crystal & space group & system & method & remark & result & experiment \\
\hline
rock salt CdS & Fm$\bar{3}$m & - & r²SCAN & - & scattering efficiency of the most intense Raman band 0 ×10⁻⁹ per cm per sr; sum of the scattering efficiencies of all Raman lines 0 ×10⁻⁹ per cm per sr; ⟨ε$_∞$⟩ 7.76 & CdS (wurtzite, P63mc): electronic permittivity 5.32 (298 K) \\
tetragonal Ti$_5$CrSb$_2$ & I4/mcm & 121Sb nuclear gamma resonance (NGR) spectrum & r²SCAN & - & antimony isomer shift referenced to InSb 2.07 mm/s; Sb quadrupole coupling constant 5.66 mm/s; Sb-site V$_{zz}$ 12.9 ×10²¹ V/m²; asymmetry parameter of the electric field gradient at Sb 0.99 & - \\
rhombohedral BaPd$_2$Ga & R$\bar{3}$m & (0001) in-plane biaxial strain of -1.5% & MACE-MPA-0 (machine-learned potential) & - & E$_{strained}$ − E$_{unstrained}$ 4.200 meV per atom; direction-averaged in-plane stress σ$_{ip}$ (positive for tension) -1.851 GPa & - \\
tetragonal SrCrO$_4$ & I4$_1$/a & missing O atom & r2SCAN with HSE06 band edges & further charges may be stable & ZPL (h⁺ capture at q = +1) 2.21 eV; E$_{rel}$ (h⁺ capture at q = +1) 0.71 eV; ⟨ħω⟩ (h⁺ capture, initial q = +1) 78 meV; lower bound on the Huang–Rhys factor S for hole capture in charge state +1 9.2; classical barrier for nonradiative hole capture in charge state +1 0.79 eV; luminescence band maximum for radiative capture of a hole by the defect with charge +1 1.50 eV & - \\
rhombohedral CuAgAl$_2$O$_4$ & R$\bar{3}$m & superlattice period 2 + 2 & GGA-PBEsol & - & volume 10.5 Å³ per atom & - \\
GdYCu2O4 & P-3m1 & - & r²SCAN & - & electron effective mass 0.96 m_e & - \\
monoclinic NH$_4$Sm(C$_2$O$_4$)(SO$_4$)·H$_2$O & P2$_1$/c & - & r2SCAN+rVV10 & - & mean atoms-in-molecules (AIM) charge on N -1.16 e; mean atoms-in-molecules (AIM) charge on H 0.55 e; mean atoms-in-molecules (AIM) charge on Sm 2.36 e; mean atoms-in-molecules (AIM) charge on C 1.76 e; mean atoms-in-molecules (AIM) charge on S 4.11 e; mean atoms-in-molecules (AIM) charge on O -1.35 e & - \\
monoclinic ScVTe$_2$O$_8$ & P2$_1$/c & small electron polaron & r2SCAN+rVV10 & - & energy gain of the trapped state over the delocalized state 0.67 eV; energy level below the conduction band minimum 1.66 eV; distortion energy E$_{dist}$ 0.99 eV; activation energy for hopping 0.29 eV & - \\
scandium oxybromide/In2Se3-oct van der Waals heterostructure & - & - & HSE06 with r2SCAN's spin-orbit shift & - & calculated energy gap of In$_2$Se$_3$-oct 1.50 eV; calculated energy gap of ScOBr 4.83 eV & - \\
MgBr4Cl5 & P1 & - & r2SCAN+rVV10 & - & formation energy from the elements -0.70 eV per atom & - \\
Ba2SrUO6 & Fm-3m & - & HSE & - & calculated min. direct gap 4.29 eV; mass per unit volume 6.58 g cm⁻³; ΔE vs. competing phases 76 meV per atom & - \\
D019 YAl$_3$ & - & - & GGA-PBEsol & - & smallest principal value of the phonon-limited resistivity tensor at room temperature 11.85 μΩ·cm; electrical resistivity anisotropy ratio (max/min) 2.06; phonon contribution to the electrical resistivity at 77 K (Ziman formula) 2.12 μΩ·cm; relative temperature coefficient of the electron-phonon resistivity, d(ln ρ)/dT, at room temperature 0.387 % per K; Drude transport lifetime τ$_{tr}$ at room temperature 14.1 fs; PBEsol plasma energy 4.38 eV & - \\
orthorhombic HfTi$_5$Ga$_6$ & Immm & - & r²SCAN & - & L* (CIELAB colour) 74; CIE a* 1; CIE 1976 b* coordinate 2; colour coordinate C* (CIELAB) 2 & - \\
triclinic C$_{15}$H$_{10}$BrClO & P$\bar{1}$ & - & r2SCAN+rVV10 & - & electron effective mass 6.00 m_e & - \\
Sr2CdMoO6 & No. 87 & - & GGA-PBEsol & - & lowest zone-center optical phonon frequency (negative if imaginary) -88.06 cm^-1; orientationally averaged electronic relative permittivity ε$_r$,∞ 5.255; zero-frequency electronic refractive index (directional average) 2.292; optical birefringence (extraordinary minus ordinary) -0.001 & - \\
triclinic DyCuW$_2$O$_8$ & P$\bar{1}$ & - & r2SCAN+SOC & The undoped crystal's own electrons and holes change the coefficient by 10 μV/K or more up to 10¹⁸ per cm³ at 900 K, and the second set's often at heavier doping and lower temperature too. Those values hang on the gap, and on giving electrons and holes the same relaxation time. r2SCAN usually makes a gap too narrow. In the DFT code and without spin-orbit coupling, HSE06 gives these bands a gap of 2.37 eV & Seebeck coefficient along the most conductive principal axis at 600 K without doping -544 μV/K; Seebeck coefficient along the most conductive principal axis at 900 K without doping -411 μV/K; intrinsic S at T = 600 K along the principal axis with the second-largest σ -976 μV/K; intrinsic S at T = 900 K along the principal axis with the second-largest σ -698 μV/K; thermoelectric power of the undoped crystal along its least conducting principal axis at 900 K -109 μV/K & - \\
monoclinic La$_6$As$_5$P & C2/m & - & r2SCAN+rVV10 & - & elastic tensor component C$_{44}$ 58.7 GPa; elastic tensor component C$_{55}$ 58.5 GPa; elastic tensor component C$_{66}$ 45.7 GPa; elastic tensor component C$_{15}$ -18.0 GPa; elastic tensor component C$_{25}$ 18.1 GPa; elastic tensor component C$_{35}$ 0.0 GPa & - \\
hexagonal Ca$_5$P$_3$H & P6$_3$/mcm & - & r²SCAN & - & in-plane electron effective mass m*$_{ab}$ 1.9 m_e; electron effective mass along the c axis 0.65 m_e & - \\
orthorhombic ScInS$_3$ & Cmc2$_1$ & missing In atom, in the growth regime where the defect forms most readily & r2SCAN+rVV10 with HSE06 band edges & - & charge-state -3 formation energy (E$_F$ at the VB maximum) 6.15 eV & - \\
tetragonal Pt$_2$CuSn & I4/mmm & - & r²SCAN & - & elastic tensor component C$_{11}$ 254 GPa; elastic tensor component C$_{12}$ 171 GPa; elastic tensor component C$_{13}$ 160 GPa; elastic tensor component C$_{33}$ 268 GPa; elastic tensor component C$_{44}$ 53.1 GPa; elastic tensor component C$_{66}$ 99.5 GPa & - \\
Nd3Ga & Pm-3m & - & r²SCAN & - & interband ε$_2$ at 0.5 eV 31; interband ε$_2$ at 0.75 eV 39; interband ε$_2$ at 1 eV 29; interband ε$_2$ at 1.25 eV 32; interband ε$_2$ at 1.5 eV 37; interband ε$_2$ at 2 eV 31 & - \\
monoclinic molybdenum ditelluride (001)/cubic CsHgF$_3$(110) interface & - & - & r2SCAN+rVV10 with HSE06 band edges & this method failed a lab check: a barrier's change between two metals on one substrate & Schottky barrier to the conduction band 0.157 eV; Schottky barrier to the valence band 2.17 eV & - \\
Hf3Mn2Fe & P4/mmm & (101) surface, 11.8 Å film & vdW-DF2 & - & magnetic moment per atom 0.34 μ_B/atom & - \\
tetragonal CaCuNiF$_6$ & P4$_2$nm & - & r2SCAN+U & - & formation energy from the elements -2.74 eV per atom & - \\